Calculated properties

formula, space group, system, functional, remark, result
MgCd3Te4, Amm2, -, r2SCAN and r2SCAN+rVV10, -, largest electro-optic tensor element rij 5.44 pm/V; maximum electro-optic figure of merit n³r 95.1 pm/V; maximum electro-optic figure of merit n³r/ε (ε along the field) 10.0 pm/V
Ti2VB2, P4/mbm, -, r2SCAN, -, compression modulus 196 GPa
Y(HSeO3)(SeO3)·2H2O, P212121, -, r2SCAN+rVV10, -, second-order elastic constant C11 101 GPa; second-order elastic constant C12 24.9 GPa; second-order elastic constant C13 23.3 GPa; second-order elastic constant C22 93.0 GPa; second-order elastic constant C23 15.1 GPa; second-order elastic constant C33 51.2 GPa
Pt2O3, Cmmm, -, r2SCAN, -, volume-normalised absorption cross-section of a small spherical particle in water over 400–700 nm 17 μm²/μm³; volume-normalised absorption cross-section of a small spherical particle in water over 700–1350 nm 6.1 μm²/μm³
C8H14S4, P-1, -, r2SCAN+rVV10, -, mean Bader atomic volume of carbon 8.5 Å3; mean Bader atomic volume of hydrogen 6.3 Å3; mean Bader atomic volume of sulfur 24.3 Å3
ScMgGa2, Cmcm, -, r2SCAN, -, imaginary part of the interband dielectric function at 0.5 eV 32; imaginary part of the interband dielectric function at 0.75 eV 35; imaginary part of the interband dielectric function at 1 eV 28; imaginary part of the interband dielectric function at 1.25 eV 25; imaginary part of the interband dielectric function at 1.5 eV 23; imaginary part of the interband dielectric function at 2 eV 22
CaTlTeI, R3m, "two-dimensional (2D) nanosheet, 1 monolayer", rVV10, -, cleavage energy 0.41 J m⁻²
ScHf2N3, P-3m1, "(10-10) slab, thickness t = 8.2 Å", SOGGA, -, work function φ 4.07 eV
Y2O2Se (yttrium oxyselenide), P-3m1, "ε_[11-20] = -2%, uniaxial", PBEsol, without LO-TO splitting, highest-frequency Γ mode without LO–TO splitting 456 cm^-1
Ba3Ni, Cmmm, -, r2SCAN+rVV10, elastically unstable, second-order elastic constant C44 -7.5 GPa; second-order elastic constant C55 4.8 GPa; second-order elastic constant C66 11.9 GPa
RbBePuSe3, P21/m, -, r2SCAN+rVV10, -, energy above the hull (EAH) 62 meV/atom; atomization energy per atom 4.22 eV atom⁻¹; density ρ 5.46 g/cm^3; ΔEf with SOC -1.451 eV atom⁻¹
dysprosium orthoaluminate perovskite, -, -, "r2SCAN, of the electrons alone, at long wavelengths", -, refractive index anisotropy (Δn) 0.035; index of refraction 1.966
Ta5Fe, P4/mmm, "+2.4% biaxial strain in the (100) plane, other dimensions held", r2SCAN, -, wavenumber of the lowest-lying optical phonon at the Brillouin zone centre (negative if imaginary) 61.18 cm^-1
Pd5AuGe3, P63/mcm, 2.5 GPa, r2SCAN, -, cell length a 7.435 Å; c-axis lattice parameter 5.704 Å; density ρ 11.52 g/cm^3; mean NN distance 2.540 Å; average of the 9 shortest interatomic distances from the Ge site 2.704 Å
K3EuSb2O6, P-3m1, -, r2SCAN, -, energy above the hull (EAH) 0.0 meV/atom; atomization energy per atom 4.26 eV atom⁻¹; density ρ 4.38 g/cm^3; ΔEf with SOC -2.022 eV atom⁻¹
Hf2ZnAl3, R-3m, -, r2SCAN, -, density ρ 8.30 g/cm^3; formation energy with respect to competing phases -27 meV/atom; atomization energy per atom 4.66 eV atom⁻¹; electronic DOS g(EF) 0.33 per eV per atom